DFT results

tetragonal MoGeSi (I4mm) by r2SCAN meta-GGA (remark: doubtful) → resistivity from phonons at 300 K (in the basal plane) 22.60 μΩ cm, resistivity from phonons at 300 K (along c) 15.49 μΩ cm, electron-phonon coupling constant λ 0.091, electrons' mean free path at 300 K 33.41 nm
tetragonal AgY4Ga3 (P4/mmm) by r2SCAN meta-GGA → resistivity from phonons at 300 K (in the basal plane) 48.31 μΩ cm, resistivity from phonons at 300 K (along c) 38.48 μΩ cm, electron-phonon coupling constant λ 0.331, electrons' mean free path at 300 K 6.372 nm